DFT results

r2SCAN+rVV10 predicts that trigonal As3CaLa2 (P-3m1, #164) has a DOS-weighted average of E − EF over occupied As 4p states of -1.06 eV.
r2SCAN-L gives trigonal Al3AsN2 (P3m1, #156) a cell volume per atom of 14 Å3/atom.
DFT (r2SCAN) gives ScMgGe2 (P4/mmm) a ⟨q_Bader⟩(Sc) of 1.44 e, a ⟨q_Bader⟩(Mg) of 1.53 e and a ⟨q_Bader⟩(Ge) of -1.48 e.
DFT (r2SCAN) predicts that triclinic Mo5O17Tl4 (P-1, #2) has an E_above_hull of 1 meV atom⁻¹, an atomization energy per atom of 5.14 eV atom⁻¹, a density of 6.10 g/cc and a SOC-corrected formation energy of -1.854 eV atom⁻¹.
HSE06+D3(BJ) predicts that monoclinic tin sesquioxide (C2/m, #12) ((001) biaxial strain, ε = +1%) has a calculated bandgap of 2.0 eV.
DFT (r2SCAN) gives trigonal Na2P2Th (P-3m1, #164) (uniaxial [0001] strain of +4.5%) a cell volume per atom of 25 Å3/atom.
r2SCAN+rVV10 predicts that CsYCuBr6 (P1) has a conduction-band effective mass of 6.50 m₀.
r2SCAN+rVV10 predicts that monoclinic Ba3Ca2N6Si2 (C2/c, #15) has an elastic shear modulus of 37 GPa and a modulus of elasticity in tension of 97 GPa.
hybrid DFT (HSE06) predicts that Zr substituting for La (ZrLa) in a-La–Al–O (20 at.% La, 20 at.% Al and 60 at.% O) (average over sites) (remark: this method missed its lab check; a learned potential made the glass) has a vertical charge transition level above the VBM, charge 0 to +1 of 2.91 eV, a vertical transition level (0 → +1), depth below the conduction band minimum of 2.37 eV, a vertical charge transition level above the VBM, charge -1 to 0 of 3.31 eV and a vertical transition level (-1 → 0), depth below the conduction band minimum of 1.97 eV.
r2SCAN+rVV10 predicts that tetragonal AuCsO (I4/mmm, #139) has an average on-site harmonic force constant for cesium of 39 N/m, an average on-site harmonic force constant for gold of 209 N/m and an average on-site harmonic force constant for oxygen of 181 N/m.
DFT-PBEsol gives a two-dimensional (2D) nanosheet of HfS2SeTeV a net spin moment of 0.2 μB/atom.
r2SCAN+rVV10 predicts that CsH2SI (Pmma) has an electric field gradient (EFG) Vzz at iodine nuclei of -3.25 ×10²¹ V/m², an I-site field-gradient asymmetry parameter of 0.73, an abs(CQ) for I of 54.1 MHz and a max. NQR freq. (I) of 15.0 MHz.